First-principles data

At the r²SCAN level, tetragonal YNi4P2 (P4_2/mnm, #136) shows an elastic stiffness constant C11 of 264 GPa, an elastic stiffness constant C12 of 130 GPa, an elastic stiffness constant C13 of 141 GPa, an elastic stiffness constant C33 of 291 GPa, an elastic stiffness constant C44 of 101 GPa and an elastic stiffness constant C66 of 93.3 GPa. At the MACE-MPA-0 (machine-learned potential) level, CaBePH (P3m1) shows a lowest optical phonon frequency at Γ (imaginary shown as negative) of 199.8 cm^-1. At the DFT-LDA level, orthorhombic RhGeO4 (Cmmm, #65) (uniaxial strain ∥ [010]: -1%) shows a lowest optical phonon frequency at Γ (imaginary shown as negative) of 85.01 cm^-1. At the r²SCAN+rVV10 level, the (101) surface plane of orthorhombic GeTaS3 (Pnma, #62) (top layer Ge, then S and S) shows a change in distance of the outermost Ge atoms from the slab midplane on relaxation of 0.09 Å. According to r²SCAN, orthorhombic Na3BeAlSi2O8 (P2_12_12, #18) has a me* of 0.50 m0. At the r²SCAN+rVV10 level, triclinic AuSeO3 (P-1, #2) shows an Au 5d electron count per atom (filled states) of 9.1, an occupied Au 5d band centre relative to the VBM of -2.77 eV, a Se 4p electron count per atom (filled states) of 2.1, an occupied Se 4p band centre relative to the VBM of -5.50 eV, an O 2p electron count per atom (filled states) of 4.7 and an occupied O 2p band centre relative to the VBM of -3.79 eV. At the N12 level, a Pb-for-Hf substitution in tetragonal CrHfCN (P4/mmm, #123) (site fraction 1/8) (remark: doubtful: it includes the strain energy of another functional's geometry) shows a substitution energy E_sub of 8.47 eV. According to r²SCAN+rVV10, triclinic C16H28Cl6MnN4 (P-1, #2) has a bulk-to-shear modulus ratio of 2.38, a longitudinal sound velocity of 4.45 km/s, a speed of sound (transverse waves) of 2.31 km/s, a mean sound speed of 2.58 km/s, a Debye characteristic temperature of 356 K and a minimum lattice thermal conductivity κ_min of 1.1 W/(m K). According to r²SCAN, cubic Ti3Sb has a bulk modulus B of 120 GPa. At the HSE level, tetragonal Cu2InBS4 (I-4, #82) shows a computed band gap Eg of 2.46 eV. At the r²SCAN+rVV10 level, SbICl6 (P-1) shows an effective mass of electrons at an angle of 16° to [111] of 0.62 m0, an effective mass of electrons at an angle of 18° to [11−1] of 1.1 m0 and a me* at 17° from b of 3.8 m0. At the GGA-PBEsol level, cubic ZrPtGe (F-43m, #216) (remark: without LO-TO splitting) shows a highest Γ-point phonon frequency of 213 cm^-1.